DFT results

compound, symmetry, functional, result
Ga4PAs2Sb, Cm, DFT (PBEsol), volume of the conventional unit cell 380.9 Å³; number of formula units Z 2
monoclinic TaNbW2, "P2/m, #10", DFT (PBEsol), unit-cell volume 65.81 Å³; number of formula units Z 1; volume per atom 16.45 Å³